Formula & Symmetry & Theory & Result \\
\hline
Pt3Zn3Sb2 & Pmm2, orthorhombic & PET-OMAD-S (machine-learned potential) & volume of the conventional unit cell 135.1 Å³; number of atoms in the cell 8 \\
NaAgF4 & I4/mcm & LDA & volume of the unit cell 293.3 Å³; number of atoms in the cell 24 \\
Zn5SSe2Te2 & R3m & PET-MAD-S 1.6 (machine-learned potential) & cell volume (hexagonal axes, 30 atoms) 730.1 Å³ \\
Ba2AuInTe5 & Cmc21, orthorhombic & r²SCAN+rVV10 & unit cell volume (Z = 4) 1278 Å³ \\
ScTi6Nb & P-6m2, hexagonal & LDA & cell volume V (8 atoms) 135.3 Å³ \\
OsSbTe & P21/c, monoclinic & r2SCAN & unit cell volume 271.4 Å³; number of formula units Z 4; volume per atom 22.62 Å³ \\
CuAlSi2N4 & Pc & r2SCAN & unit cell volume (16 atoms) 157.9 Å³ \\
YVO4 & I41/amd & r2SCAN & volume of the conventional unit cell (24 atoms) 320.1 Å³ \\
YCu3P & P4mm, tetragonal & PET-OMat-S (machine-learned potential) & unit cell volume (5 atoms) 77.38 Å³ \\
ordered Ba0.5Sr0.5Al2 & Imm2, orthorhombic & r2SCAN & unit cell volume 315.2 Å³; number of atoms in the cell 12 \\
Cs2TlInI4 & P2/m, monoclinic & PBEsol & volume of the unit cell (8 atoms) 379.8 Å³ \\
Cu2MnSnSSe3 & Cm & r2SCAN & volume of the unit cell (16 atoms) 364.6 Å³ \\
alpha-cristobalite silicon(IV) oxide & - & MACE-MPA-0 (machine-learned potential) & cell volume 186.1 Å³; number of atoms in the cell 12 \\
SrCaZn & I4mm, tetragonal & r2SCAN & unit cell volume 201.8 Å³; number of formula units Z 2 \\
LiSe & P63/mmc, hexagonal & MS1 & unit cell volume 156.5 Å³; number of atoms in the cell 8 \\
HfZrTaS6 & Cm, monoclinic & PBE+D3(BJ) & volume of the conventional unit cell 367.9 Å³; number of formula units Z 2 \\